Q: What does r2SCAN give for Ba3 Cu3 Si2 (No. 166)?
A: The 450 nm reflectance is 41 %, the 550 nm reflectance is 43 %, the 633 nm reflectance is 43 % and the 650 nm reflectance is 43 %.

Task: estimate the r2SCAN result for In1 O6 V1 Zn2 (No. 15).
Answer: theoretical band-gap energy 2.83 eV

Task: estimate the r²SCAN+SOC result for holes in Ca1 Mg1 O7 P2 (No. 2) (remark: The holes are so heavy that they may hop rather than move in bands, which the calculation assumes).
Answer: thermoelectric power at 600 K and a carrier density of 1e+18 cm⁻³ 776 μV/K, thermoelectric power at 600 K and a carrier density of 1e+19 cm⁻³ 578 μV/K, thermoelectric power at 600 K and a carrier density of 1e+20 cm⁻³ 379 μV/K and thermoelectric power at 600 K and a carrier density of 1e+21 cm⁻³ 173 μV/K

Q: What does r2SCAN give for Ir2 Si4 Y3 (No. 12)?
A: The interband contribution to ε2 at 3 eV is 10 and the interband contribution to ε2 at 5 eV is 9.5.

Q: What does r2SCAN give for Bi2 In8 Zn1 (No. 71)?
A: The 450 nm reflectance is 81 %, the 550 nm reflectance is 82 %, the 633 nm reflectance is 83 % and the 650 nm reflectance is 83 %.

Q: What does rev-vdW-DF2 give for Cu1 Nb6 Ni2 Pt3 (No. 12) (at 20 GPa)?
A: The density of states N(E) averaged over approximately EF ± 0.4 eV is 0.611 states/eV per atom.

Task: estimate the r2SCAN result for P3 Sc3 Zr1 (No. 198).
Answer: spectral position of the reflectivity minimum 490 nm and reflectance at the dip minimum 33 %

Task: estimate the r2SCAN result for TiBe2 (Fd-3m).
Answer: single-crystal elastic constant C11 270 GPa, single-crystal elastic constant C12 56.9 GPa and single-crystal elastic constant C44 129 GPa

Task: estimate the MS2 result for Al1 Ga2 In1 Se6 (No. 8) (remark: doubtful: it includes the strain energy of another functional's geometry).
Answer: enthalpy of formation -0.62 eV atom⁻¹

Q: What does HSE06 give for a vacant oxygen site complexed with a magnesium dopant on a copper site in cuprite Cu2O (remark: the host may rearrange around Mg_Cu(-1))?
A: The binding energy Eb (Fermi level at the conduction band minimum, positive if bound) is 0.40 eV.

Task: estimate the r2SCAN result for Ag3CuS2 (P1).
Answer: K/G 4.79, vl 2.90 km/s, S-wave velocity VS 1.17 km/s, mean sound speed 1.33 km/s, TD 143 K and minimum lattice thermal conductivity κ_min 0.38 W m⁻¹ K⁻¹

Q: What does r2SCAN give for Ge1 Na5 P3 (No. 14)?
A: The Na root mean square displacement (1D RMSD) at 0 K is 0.075 Å, the Ge root mean square displacement (1D RMSD) at 0 K is 0.043 Å and the P root mean square displacement (1D RMSD) at 0 K is 0.056 Å.